Calculated properties

LaTiGe (space group P4/nmm), (100)-oriented surface, 6.2 Å film | PBEsol+DMFT | electronic heat capacity coefficient γ 8.562 mJ/(mol K²)
TiCo₂P₂ (space group P-3m1), (11-20)-oriented surface, 3.6 Å film | PBEsol+DMFT (remark: doubtful: the result may owe much to the strain of another method's geometry) | electronic heat capacity coefficient γ 88.95 mJ/(mol K²)
MoMnFeZn (space group F-43m), on the lattice of MoMnFeAl | PBEsol+DMFT | electronic heat capacity coefficient γ 31.524 mJ/(mol K²)
Nb₂BP (space group P6₃/mmc) | PBEsol+DMFT | electronic heat capacity coefficient γ 3.008 mJ/(mol K²)
TiReFe₄ (space group F-43m), on the lattice of TiMnFe4 | PBEsol+DMFT | electronic heat capacity coefficient γ 71.94 mJ/(mol K²)
MgCuCd₂Se₄ (space group I-42m) | PBEsol+DMFT | electronic heat capacity coefficient γ 11.656 mJ/(mol K²)
Pd4Au4Ge (space group I4/mmm) | PBEsol+DMFT | electronic heat capacity coefficient γ 7.830 mJ/(mol K²)
Nb (space group Im-3m) | PBEsol+DMFT | electronic heat capacity coefficient γ 3.870 mJ/(mol K²); vs measured: Sommerfeld coefficient 7.79 mJ/(mol K²) (bcc)
CoPtSe₄ (space group P2/m), -1.5% uniaxial strain along [010] | PBEsol+DMFT | electronic heat capacity coefficient γ 4.446 mJ/(mol K²)
CrV2WN4 (space group P-6m2), -3% uniaxial strain along [0001] | PBEsol+DMFT | electronic heat capacity coefficient γ 14.968 mJ/(mol K²)
CoGa₂Al₆ (space group Immm) | PBEsol+DMFT | electronic heat capacity coefficient γ 5.733 mJ/(mol K²)
K₂TiRuO₆ (space group Fm-3m) | PBEsol+DMFT | electronic heat capacity coefficient γ 20.84 mJ/(mol K²)
Ta₄W₄CuRu (space group Cmmm) | PBEsol+DMFT | electronic heat capacity coefficient γ 10.90 mJ/(mol K²)
MoCo (space group R-3m) | PBEsol+DMFT (remark: not the ground state) | electronic heat capacity coefficient γ 9.200 mJ/(mol K²)
Mn₂Fe₅Co₃ (space group P2/m) | PBEsol+DMFT | electronic heat capacity coefficient γ 80.24 mJ/(mol K²)
Ti₃IrCo₂ (space group P4/mmm), (101)-oriented surface, 8.4 Å film | PBEsol+DMFT | electronic heat capacity coefficient γ 35.700 mJ/(mol K²)